DFT results

tetragonal TiWCu (space group P4/nmm), +3.6% biaxial strain in the (110) plane | GGA-PBEsol | electron-phonon coupling constant λ: 0.324 | average distance an electron travels between collisions at room temperature: 8.220 nm
Cu3Zn5 (space group Cmmm), on the lattice of Pt3Zn5 | GGA-PBEsol | electron-phonon coupling constant λ: 0.408 | average distance an electron travels between collisions at room temperature: 15.41 nm
orthorhombic AgInSn (space group Ima2) | r²SCAN | electron-phonon coupling constant λ: 0.977 | average distance an electron travels between collisions at room temperature: 5.066 nm
orthorhombic TiN (titanium nitride) (space group Cmcm), on the lattice of MoN | GGA-PBEsol | electron-phonon coupling constant λ: 0.594 | average distance an electron travels between collisions at room temperature: 3.146 nm
orthorhombic ZrPdGeSi (space group Pmn2<sub>1</sub>), on the lattice of ZrNiGeSi | r²SCAN | electron-phonon coupling constant λ: 0.377 | average distance an electron travels between collisions at room temperature: 6.123 nm